Calculated properties

compound & theory & remark & result \\
\hline
RuAl (110)/1L-MoSSe (S side down) contact & r²SCAN+rVV10 with HSE06 band edges & this method failed a lab check: a barrier's change between two contacts, against spectra & electron barrier 0.662 eV; hole barrier 1.29 eV \\
monolayer InSe on Ca2N & r²SCAN+rVV10 with HSE06 band edges & the sheet didn't stay whole; this method failed a lab check: a barrier's change between two contacts, against spectra & electron barrier 0.348 eV; hole barrier 2.06 eV \\
film of cubic NiAl (111) on rhombohedral RbLuO$_{2}$ (0001) & r²SCAN+rVV10 with HSE06 band edges & this method failed a lab check: a barrier's change between two metals on one substrate & electron barrier 4.42 eV; hole barrier 0.751 eV \\
film of cubic Al (100) on monoclinic Ga$_{2}$O$_{3}$ (100) & r²SCAN+rVV10 with HSE06 band edges & this method failed a lab check: a barrier's change between two metals on one substrate & electron barrier -0.05 eV; hole barrier 4.22 eV \\
film of tetragonal YSi$_{2}$ (001) on hexagonal WSe$_{2}$ (0001) & r²SCAN+rVV10 with HSE06 band edges & this method failed a lab check: a barrier's change between two metals on one substrate & electron barrier 0.66 eV; hole barrier 0.76 eV \\
film of TiSi$_{2}$ (010) (Cmcm) on tetragonal ZnP$_{2}$ (001) & r²SCAN+rVV10 with HSE06 band edges & this method failed a lab check: a barrier's change between two metals on one substrate & electron barrier 1.08 eV; hole barrier 1.04 eV \\
RuAl (110) on baryte-type BaSO$_{4}$ (001) & r²SCAN+rVV10 with HSE06 band edges & - & electron barrier 3.83 eV \\
SrGe/Si (111) Schottky contact & r²SCAN with HSE06 band edges & - & electron barrier 0.687 eV; hole barrier 0.432 eV \\
YB12 on InGaP2(110) & r²SCAN with HSE06 band edges & this method failed its lab check & electron barrier 0.61 eV; hole barrier 1.13 eV \\
film of tetragonal ZrSiSe (001) on orthorhombic SrCO$_{3}$ (101) & r²SCAN+rVV10 with HSE06 band edges & this method failed a lab check: a barrier's change between two metals on one substrate & electron barrier 4.27 eV; hole barrier 2.13 eV \\
film of cubic YAg (110) on monoclinic HfS$_{3}$ (001) & r²SCAN+rVV10 with HSE06 band edges & this method failed a lab check: a barrier's change between two metals on one substrate & electron barrier 0.0943 eV; hole barrier 1.84 eV \\
VGe$_{2}$/InAlAs$_{2}$ (001) Schottky contact & r²SCAN with HSE06 band edges & this method failed its lab check & electron barrier 0.52 eV; hole barrier 0.84 eV \\